Computed values

## Al4PtRhSr2 (space group Amm2)
r²SCAN results
calculated band-gap energy: 0.00 eV

## ordered CoSbSe0.25S0.75 (space group R3), at the lattice parameters of Ir4Sb4SeS3
HSE03 results
calculated band-gap energy: 1.14 eV